Y₂Ir₂In [Immm] / r²SCAN+rVV10 / density of states within about 0.2 eV of the Fermi level 0.634 states/eV per atom
CuZn₂Ga [Pmm2] / GGA-PBEsol / density of states within about 0.2 eV of the Fermi level 0.237 states/eV per atom / mean Fermi velocity 9.685 10⁵ m/s / shear modulus (Hill average) 24.89 GPa / Young's modulus (Hill average) 69.01 GPa / Drude plasma energy (mean over directions) 7.427 eV / resistivity times mean free path, ρλ (mean over directions) 10.69 10⁻¹⁶ Ω m²